DFT (r2SCAN) run on cubic CaYZnIn (space group F-43m, No. 216) finished: Ca 3d partial density of states at the Fermi level per eV per Ca atom = 0.44, Y 4d partial density of states at the Fermi level per eV per Y atom = 0.65, Zn 3d partial density of states at the Fermi level per eV per Zn atom = 0.005, In 5s partial density of states at the Fermi level per eV per In atom = 0.020, In 5p partial density of states at the Fermi level per eV per In atom = 0.18
DFT (r2SCAN) run on orthorhombic LiYbPd2Sn4 (space group Amm2, No. 38) finished: mean Bader charge on lithium atoms = 0.89 e, mean Bader charge on ytterbium atoms = 1.38 e, mean Bader charge on palladium atoms = -1.00 e, mean Bader charge on tin atoms = -0.07 e
r2SCAN+rVV10 run on příbramite (CuSbSe2) (space group Pnma) finished: hole DOS effective mass = 3.1 m_e, effective valence band density of states (300 K) = 1.4e+20 cm^-3, energy separation between the two highest valence bands = 0.00 eV
r2SCAN+D3(BJ)-ATM run on KNaNb2O6 (space group R3m) (remark: doubtful: the cell and its end members may not have kept one structure) finished: ΔH_mix relative to KNbO3 (R3m) and NaNbO3 (R3m) = 3.016 meV/atom